[r2SCAN meta-GGA] Co2ZrGe (P6_3/mmc): net magnetic moment = 0.00 μB/formula unit
[r2SCAN meta-GGA] LaY15Si16 (Cmm2): total spin moment = 0.00 μB per formula unit
[r2SCAN meta-GGA] CaYB3O7 (Cmm2): M_tot per f.u. = 0.00 μ_B
[r2SCAN+rVV10] manganese sesquioxide (Iba2): total magnetic moment = 0.00 μB/formula unit
[r2SCAN meta-GGA] CuGaGe2As4 (I-4): total spin moment per formula unit = 0.00 μB
[r2SCAN meta-GGA] Li2YIO6 (R-3): total magnetic moment per formula unit = 0.00 μB
[GGA-PBEsol] LiPt2Zn (Fm-3m): magnetic moment per formula unit = 0.00 μB
[r2SCAN+rVV10] KPuGe2Br8 (P-1): magnetic moment = 5.00 μB per formula unit